fluorite-type PtSn2 by DFT (PBE) → unit cell volume 281.2 Å³, number of formula units Z 4